With LDA (VWN), we obtain for Cu10AgAu in #12 (remark: doubtful: it includes the strain energy of another functional's geometry) an alloy formation enthalpy from the Cmmm parent compounds Cu5Au and Cu5Ag of -0.549 meV/atom.